monoclinic SnSb2O6 (space group C2/c, #15) / r2SCAN / volume: 12.8 Å³/atom